DFT results

At the r2SCAN level, gadolinium-155 Mössbauer spectra of KGdP$_2$O$_7$·2H$_2$O (space group #14) shows an isomer shift against a source in SmPd3 (Gd) of 0.57 mm/s, a quadrupole coupling (Gd) of 3.27 mm/s, a field gradient Vzz (Gd) of 7.43 ×10²¹ V/m² and a field gradient's asymmetry (Gd) of 0.32.

At the r²SCAN+rVV10 level, gadolinium-155 Mössbauer spectra of PbGdAgTe$_3$ (space group #11) shows an isomer shift against a source in SmPd3 (Gd) of 0.54 mm/s, a quadrupole coupling (Gd) of -1.52 mm/s, a field gradient Vzz (Gd) of -3.45 ×10²¹ V/m² and a field gradient's asymmetry (Gd) of 0.64.

At the r2SCAN level, the 155Gd Mössbauer spectrum of GdMn12 (space group Imm2) shows an isomer shift against a source in SmPd3 (Gd) of 0.34 mm/s, a quadrupole coupling (Gd) of 2.48 mm/s, a field gradient Vzz (Gd) of 5.63 ×10²¹ V/m² and a field gradient's asymmetry (Gd) of 0.11.

According to r2SCAN, gadolinium-155 Mössbauer spectra of GdB$_2$C$_2$ (space group #127) has an isomer shift against a source in SmPd3 (Gd) of 0.66 mm/s, a quadrupole coupling (Gd) of 0.46 mm/s, a field gradient Vzz (Gd) of 1.05 ×10²¹ V/m² and a field gradient's asymmetry (Gd) of 0.00.